First-principles data

Compound, Space group, System, Functional, Remark, Result
LiLa(CO3)2, C2/c, -, DFT (r2SCAN), -, volume per atom 11.3 Å3/atom
molybdenum dinitride (MoN2), P-6m2, -, DFT (r2SCAN), signs depend on the cell's orientation, electro-optic coefficient r22 0.59 pm/V
Ba7Ca2Mn5O20, R-3m, -, "harmonic phonons (r2SCAN, with PBEsol+U's Born charges)", -, "minimum optical phonon frequency at q = 0 (r2SCAN, imaginary given as negative) -28 cm-1; ω_max(Γ) (r2SCAN, no LO-TO splitting) 887 cm-1; r2SCAN minimum phonon frequency ω_min over cell-doubling modes (< 0 if imaginary) -28 cm-1; largest-magnitude imaginary frequency in the r2SCAN phonon spectrum (shown as negative, 0 if none) -28 cm-1; highest phonon frequency calculated with r2SCAN 905 cm-1"
MnSbF4, I41/amd, -, r2SCAN+U, -, largest local spin moment inside an integration sphere 4.08 μ_B
In3Al13S21, Cm, -, DFT (r2SCAN), -, volume per atom 23.3 Å3/atom
ZnAl10O16, R3m, -, DFT (r2SCAN), -, root-mean-square displacement of Zn along one axis at 298 K 0.063 Å; root-mean-square displacement of Al along one axis at 298 K 0.057 Å; root-mean-square displacement of O along one axis at 298 K 0.062 Å
C2H9N4O4PS, P-1, -, r2SCAN+rVV10, -, zz component of the P electric-field-gradient tensor in its principal axis system -3.10 ×10²¹ V/m²; η of the EFG at P 0.74; zz component of the S electric-field-gradient tensor in its principal axis system 21.4 ×10²¹ V/m²; η of the EFG at S 0.59; absolute value of the nuclear quadrupole coupling constant of sulfur 35.8 MHz; max. NQR freq. (S) 18.9 MHz
RhGeSb, P21/c, -, DFT (r2SCAN), -, Fermi-level density of states 0.47 per eV per atom
Ca3Mg4La, P4/mmm, "neutral V_Ca (site 1 of 2), simulation box of 32 atoms", DFT (r2SCAN), -, average displacement of first-nearest-neighbor atoms away from the defect site -0.461 Å; maximum displacement of a host atom from its unrelaxed position 0.467 Å
Mg2Ta5C6, R-3m, -, DFT (r2SCAN), -, calculated Eg 0.00 eV
Ta4GeB2As, P-6m2, -, DFT (r2SCAN), -, bulk elastic modulus 208 GPa
LaVO4, I41/a, "(001) surface, 8.9 Å film", HISS, -, surface electron affinity 3.19 eV
SmBi2O4Cl, P4/mmm, -, DFT (r2SCAN), doubtful: the cell isn't fully relaxed, magnetic moment 0.62 Bohr magnetons per atom
Ca3Ge2As4, P21/c, -, DFT (r2SCAN), -, hull distance 0.0 meV per atom; E_coh per atom 3.77 eV per atom; density 4.24 g/cm³
SrAu4, I4/mmm, -, DFT (r2SCAN), -, DOS at EF with SOC 0.27 per eV per atom
MgSnH6, P312, -, DFT (PBEsol), -, volume per atom 10.1 Å3/atom
CuCo2Al3, I4/mmm, "[100], [001] shear strain component = +4.5%", hybrid DFT (HSE06), -, electronic DOS in a window of about ±0.4 eV centered on the Fermi energy 0.307 states/eV per atom; strain-induced change in total energy 10.04 meV per atom; shear stress 6.106 GPa
Li3NpSe4, P2/c, -, r2SCAN shifted to the HSE06 gap, -, calculated onset–gap separation (E_onset − E_gap) 0.25 eV; direct-transition absorption onset at α = 10 × 10⁴ cm⁻¹ 1.02 eV; α_direct at λ = 589 nm 23 per μm; photovoltaic efficiency limit of a 0.5 μm film from direct optical transitions 20.7 %
HgZnSeS, R3m, calculated at 300 K, r2SCAN+rVV10, -, upper cut-off frequency enclosing 50% of the integrated spectral thermal conductivity κ(ω) 63 cm-1; upper cut-off frequency enclosing 90% of the integrated spectral thermal conductivity κ(ω) 109 cm-1
tellurium-I, -, calculated at 300 K, r2SCAN+rVV10, -, third-order force as a percentage of the second-order force for classical thermal displacements 21; Γ_4ph as a percentage of Γ_total for heat-carrying phonons 8; percentage of lattice thermal conductivity from wave-like tunnelling 2
Rb2TcBr5Cl, I4mm, -, r2SCAN+rVV10, -, mean atoms-in-molecules (AIM) basin volume for Rb 27.9 Å3; mean atoms-in-molecules (AIM) basin volume for Tc 13.5 Å3; mean atoms-in-molecules (AIM) basin volume for Br 35.0 Å3; mean atoms-in-molecules (AIM) basin volume for Cl 31.2 Å3
MgPdZn2Ga, Cmcm, -, DFT (r2SCAN), -, avg. Bader charge (Mg) 1.58 e; avg. Bader charge (Pd) -1.27 e; avg. Bader charge (Zn) 0.00 e; avg. Bader charge (Ga) -0.30 e
Ra2ZrO4, I4/mmm, "(1 0 0) facet, 10.5 Å thick layer", DFT (PBEsol), -, γ_surf 0.91 J/m^2
Nb4CAs2, Pbam, -, DFT (r2SCAN), -, elastic shear modulus 92.8 GPa; tensile modulus 238 GPa; Poisson ratio (ν) 0.28; density 7.90 g/cm³; incompressibility K 178 GPa; elastic anisotropy index Aᵁ 0.73
CaH2P2O7, C2/c, "neutral H vacancy, H-rich", DFT (r2SCAN), -, E_form 3.10 eV
BeCd2ZnS4, R3m, -, hybrid DFT (HSE06), -, volume per atom 21.1 Å3/atom
Ca3AlBi3, Cmce, -, r2SCAN+rVV10, -, E_f -0.81 eV per atom
KSc2F7, Cmmm, "Ba_K, growth conditions giving the lowest defect formation energy", r2SCAN with HSE06 band edges, "further charges may be stable; Its formation energy is below zero at every Fermi level, so either the crystal takes up this defect in bulk, or a competing phase that would limit it isn't listed", formation energy E_f of the defect with charge +1 for a Fermi level at the top of the valence band -7.17 eV; formation energy E_f of the defect with charge 0 for a Fermi level at the top of the valence band -0.46 eV
RbLa2Br7, Cmmm, -, r2SCAN+rVV10 shifted to the HSE06 gap, -, na(589 nm) 1.84; refractive index for 589 nm light polarised parallel to the b-axis 1.85; c-axis refractive index at 589 nm 1.80
SrCa2Se3, P-3m1, "Se_i, growth conditions giving the lowest defect formation energy", r2SCAN+rVV10 with HSE06 band edges, -, formation energy E_f of the defect with charge +2 for a Fermi level at the top of the valence band 1.48 eV; formation energy E_f of the defect with charge +1 for a Fermi level at the top of the valence band 1.54 eV; formation energy E_f of the defect with charge 0 for a Fermi level at the top of the valence band 1.90 eV; formation energy E_f of the defect with charge -1 for a Fermi level at the top of the valence band 5.12 eV; formation energy E_f of the defect with charge -2 for a Fermi level at the top of the valence band 7.90 eV
zircon-type YAsO4, I41/amd, "As vacancy, in the growth that favours it most", r2SCAN with HSE06 band edges, further charges may be stable, E_form (EF at midgap) 6.39 eV
Ba2Zn4GaSi3, P-4m2, -, DFT (r2SCAN), -, 4p orbital population per Ga atom (occupied states) 2.7; occupied Ga 4p band centre relative to EF -2.80 eV; 3p orbital population per Si atom (occupied states) 3.9; occupied Si 3p band centre relative to EF -2.43 eV